Simulation summary

Crystal	Symmetry	Case	Theory	Remark	Superconducting critical temperature T_c at a hole concentration of 0.1 per atom in r2SCAN [K]	Superconducting critical temperature T_c at a hole doping of 0.1 per atom (anisotropic theory, r2SCAN) [K]	EPC constant λ at a p-type doping level of 0.1 holes/atom (r2SCAN)	Logarithmic average phonon frequency ω_log at 0.1 holes per atom in r2SCAN [meV]
GeS2	P-3m1	carriers: holes, per-atom: 0.1	DFT-r2SCAN	the doped crystal may be unstable	5.1	5.3	0.86	7.9